DFT results

compound  symmetry  functional  cell volume V [Å³]  number of formula units Z
Ca4Cd3HgGe4  I-42m  SG4  555.7  2